When monoclinic rubidium sodium cadmium telluride (RbNaCdTe₂) (P2/c, #13) is calculated with DFT-LDA (remark: doubtful: it includes the strain energy of another functional's geometry), the energy relative to the ordered I4̄m2 structure is -3.592 meV/atom.